## Sr₃Cu₂Si₃ [Amm2]
GGA-PBEsol results
net moment: 0.00 μB per atom

## CrRu₂In [R3̄m]
HSE06 results
remark: not the ground state
net moment: 0.13 μB per atom

## Mn6MoO12 [R-3]
r²SCAN results
net moment: 0.00 μB per atom

## SrFeOSe [Pnma]
r²SCAN results
net moment: 0.00 μB per atom

## Sc₂SCl₂ [P3̄m1]
r²SCAN results
net moment: 0.00 μB per atom

## Zr₆ZnBi [Pm3̄]
r²SCAN results
net moment: 0.15 μB per atom

## Sr₃NiIrO₆ [R3̄c]
r2SCAN+U results
net moment: 0.09 μB per atom

## LaNpBr₆ [P6̄]
r2SCAN+U results
net moment: 0.50 μB per atom